## In2BaSb4 (P2_1/c)
r2SCAN+rVV10 results
V/N: 37.2 Å^3/atom

## Hg2Zn2MgTe5 (Imm2)
DFT (PBEsol) results
hole eff. mass (directional harmonic avg.): 0.111 m₀
G_VRH: 16.25 GPa
E_VRH: 43.35 GPa
Poisson's ratio (Voigt–Reuss–Hill average): 0.334
longitudinal sound speed in the polycrystalline material: 3.220 km s⁻¹

## monolayer GeSe stacked on monolayer PbI2
r2SCAN+rVV10 results
E_bind: 12.77 meV Å⁻²
d_interlayer: 3.474 Å
interface dipole: 0.09 eV

## Sn2GaLa5 (I4/mcm)
DFT (r2SCAN) results
number of electrons in occupied 5d states per La atom: 2.1
occupied La 5d band centre relative to EF: -1.44 eV
number of electrons in occupied 4f states per La atom: 0.1
occupied La 4f band centre relative to EF: -1.02 eV
number of electrons in occupied 4s states per Ga atom: 1.2
occupied Ga 4s band centre relative to EF: -5.62 eV

## Ca3In2P4 (C2/c)
DFT (r2SCAN) results
shear modulus: 26.4 GPa
modulus of elasticity in tension: 66.6 GPa
transverse contraction ratio: 0.26
density: 3.48 g cm⁻³
bulk modulus under hydrostatic loading: 39.5 GPa
elastic anisotropy (universal index): 2.1

## CdCu2SiSeS3 (Cm), hole transport
r2SCAN + spin-orbit coupling results
remark: The undoped crystal's own electrons and holes change the coefficient by 10 μV/K or more up to 10¹⁸ per cm³ at 900 K, and the second set's often at heavier doping and lower temperature too. Those values hang on the gap, and on giving electrons and holes the same relaxation time. r2SCAN usually makes a gap too narrow. HSE06 gives these bands a gap of 2.08 eV
thermoelectric power (TEP) at 300 K with doping of 1e+18 per cubic centimetre: 626 μV K⁻¹
thermoelectric power (TEP) at 300 K with doping of 1e+19 per cubic centimetre: 430 μV K⁻¹
thermoelectric power (TEP) at 300 K with doping of 1e+20 per cubic centimetre: 248 μV K⁻¹
thermoelectric power (TEP) at 300 K with doping of 1e+21 per cubic centimetre: 116 μV K⁻¹

## Sn6Ru3Ba (Cmcm)
DFT (r2SCAN) results
mean atoms-in-molecules (AIM) basin volume for Ba: 28.8 Å³
mean atoms-in-molecules (AIM) basin volume for Ru: 19.5 Å³
mean atoms-in-molecules (AIM) basin volume for Sn: 25.4 Å³

## LaBi(100) [Fm-3m]/BaMoO3(100) [Pm-3m] stack
r2SCAN+rVV10 results
separation work: 1.29 J m-2
shortest nearest-neighbour distance across the interface: 2.51 Å
ΔΦ (LaBi relative to BaMoO3): 0.479 eV